Computed values

When orthorhombic PtSn4 in Ccce is calculated with PBEsol, the conventional cell volume is 466.4 Å³ and the number of atoms in the cell is 20.
When trigonal Rb4TiPtF12 in P-3m1 is calculated with PET-MAD-S 1.6+D3(BJ) (machine-learned potential), the conventional cell volume is 283.0 Å³ and the number of formula units Z is 1.
We ran r2SCAN on hexagonal Sr3Co(CN)3 in P6_3/m and found that its conventional cell volume is 351.2 Å³ and its number of formula units Z is 2.
When monoclinic Mg6S2Se3Te in Pm is calculated with r2SCAN, the conventional cell volume is 312.2 Å³ and the number of formula units Z is 1.
When Co5SiB2 in I4/mcm is calculated with r2SCAN, the conventional cell volume is 295.7 Å³ and the number of atoms in the cell is 32.
When tetragonal Ag2ZnPbS4 in I-4 is calculated with PBEsol, the conventional cell volume (Z = 2) is 367.9 Å³.
We ran PBE on hexagonal Li4Sr in P6_3/mmc and found that its conventional cell volume is 823.9 Å³ and its number of formula units Z is 6.
When orthorhombic MgTiO3 in Cmc2_1 is calculated with vdW-DF2, the conventional cell volume (20 atoms) is 222.0 Å³.